According to PET-OMat-S (machine-learned potential), cubic KTO has a unit cell volume (Z = 1) of 65.29 Å³. At the DFT-PBEsol level, CdCo2ZrHf in C2 shows a unit cell volume of 162.3 Å³ and a number of atoms in the cell of 10.